{"compound": "CuAu-ordered Ga2PAs", "space_group": "P-4m2", "method": "GFN1-xTB (tight binding)", "unit cell volume [Å³]": 92.69, "number of formula units Z": 1, "volume per atom [Å³]": 23.17}
{"compound": "CrNiPdPt", "space_group": "I-4m2", "method": "r2SCAN meta-GGA", "unit cell volume [Å³]": 109.2, "number of formula units Z": 2}
{"compound": "SnMgO2", "space_group": "P4/nmm", "method": "DFT-LDA", "unit cell volume (Z = 2) [Å³]": 131.9, "volume per atom [Å³]": 16.49}
{"compound": "Ba2Fe3CdAs4", "space_group": "P4/nmm", "method": "r2SCAN meta-GGA", "unit cell volume (20 atoms) [Å³]": 454.8}
{"compound": "Ag2HgSiSe2Te2", "space_group": "Pm", "method": "GGA-PBEsol", "unit cell volume [Å³]": 442.3, "number of atoms in the cell": 16}
{"compound": "RbIF2", "space_group": "R-3m", "method": "SevenNet-0 (machine-learned potential)", "unit cell volume (hexagonal axes, Z = 3) [Å³]": 307.3}
{"compound": "ordered In0.5Al1.5O3", "space_group": "R3", "method": "PW91", "unit cell volume (hexagonal axes) [Å³]": 291.4, "number of atoms in the cell": 30}
{"compound": "CaPt3B", "space_group": "P4mm", "method": "GGA-PBEsol", "unit cell volume (Z = 1) [Å³]": 77.04, "volume per atom [Å³]": 15.41}
{"compound": "MnSiN2", "space_group": "Cm", "method": "MACE-MPA-0 (machine-learned potential)", "unit cell volume (Z = 2) [Å³]": 83.28}
{"compound": "Zn2Ti3O8", "space_group": "R32", "method": "r²SCANh", "unit cell volume (hexagonal axes) [Å³]": 433.3, "number of atoms in the cell": 39}
{"compound": "LiCu2Ge", "space_group": "Fm-3m", "method": "r2SCAN meta-GGA", "unit cell volume [Å³]": 198.6, "number of atoms in the cell": 16, "volume per atom [Å³]": 12.41}
{"compound": "Ba2Cu2Cd2Te5", "space_group": "P1", "method": "HSE06 hybrid DFT", "unit cell volume (Z = 2) [Å³]": 709.3}
{"compound": "NbHTeSe", "space_group": "R3m", "method": "r²SCAN+rVV10", "unit cell volume (hexagonal axes, 12 atoms) [Å³]": 224.6}
{"compound": "TiRh2Fe", "space_group": "C2/m", "method": "GGA-PBEsol", "unit cell volume [Å³]": 105.7, "number of formula units Z": 2, "volume per atom [Å³]": 13.21}
{"compound": "CsCrCl3", "space_group": "I4/mcm", "method": "r²SCAN+U", "unit cell volume (Z = 4) [Å³]": 539.0}
{"compound": "Li2CuAlO4", "space_group": "P2/m", "method": "r2SCAN meta-GGA", "unit cell volume (8 atoms) [Å³]": 66.32, "volume per atom [Å³]": 8.290}
{"compound": "TaGa2", "space_group": "I41/amd", "method": "r2SCAN meta-GGA", "unit cell volume [Å³]": 383.0, "number of atoms in the cell": 24}
{"compound": "Ge3Si", "space_group": "R3m", "method": "GFN1-xTB (tight binding)", "unit cell volume (hexagonal axes) [Å³]": 284.8, "number of formula units Z": 3}
{"compound": "Au3BiTe4", "space_group": "C2/m", "method": "r2SCAN meta-GGA", "unit cell volume (Z = 2) [Å³]": 443.0}
{"compound": "MgCuPtAl", "space_group": "F-43m", "method": "r2SCAN meta-GGA", "unit cell volume [Å³]": 229.8, "number of atoms in the cell": 16, "volume per atom [Å³]": 14.36}
{"compound": "ScGe2SbSe5", "space_group": "P3m1", "method": "rVV10", "unit cell volume [Å³]": 227.2, "number of atoms in the cell": 9}
{"compound": "Ca2AcPtGe2", "space_group": "Pnma", "method": "r2SCAN meta-GGA", "unit cell volume (24 atoms) [Å³]": 644.9}
{"compound": "Mg3Pt2In", "space_group": "Fd-3m", "method": "r2SCAN meta-GGA", "unit cell volume (Z = 16) [Å³]": 1814, "volume per atom [Å³]": 18.90}
{"compound": "Zr4N4BrClI2", "space_group": "Aem2", "method": "PET-OMat-S+D3(BJ) (machine-learned potential)", "unit cell volume [Å³]": 1088, "number of formula units Z": 4}
{"compound": "Cd3Hg2Se5", "space_group": "R3m", "method": "HSE06 hybrid DFT", "unit cell volume (hexagonal axes) [Å³]": 875.5, "number of formula units Z": 3, "volume per atom [Å³]": 29.18}
{"compound": "ZnMn2TiO6", "space_group": "R3", "method": "PET-OMat-S (machine-learned potential)", "unit cell volume (hexagonal axes, Z = 3) [Å³]": 323.4}
{"compound": "Ca2MgBi2", "space_group": "Ibam", "method": "r²SCAN+rVV10", "unit cell volume [Å³]": 636.0, "number of atoms in the cell": 20, "volume per atom [Å³]": 31.80}
{"compound": "SrHI", "space_group": "P4/nmm", "method": "r2SCAN meta-GGA", "unit cell volume (Z = 2) [Å³]": 164.2}
{"compound": "CdSiAsP", "space_group": "I212121", "method": "r²SCAN+rVV10", "unit cell volume [Å³]": 357.0, "number of atoms in the cell": 16}
{"compound": "CoReO4", "space_group": "C2/m", "method": "r²SCAN+U+rVV10", "unit cell volume [Å³]": 252.7, "number of atoms in the cell": 24}
{"compound": "Ir2CoNi", "space_group": "I-4m2", "method": "GGA-PBEsol", "unit cell volume (Z = 2) [Å³]": 97.24, "volume per atom [Å³]": 12.16}
{"compound": "Hg2ZnTe2I2", "space_group": "P1", "method": "r²SCAN+rVV10", "unit cell volume (Z = 1) [Å³]": 246.9}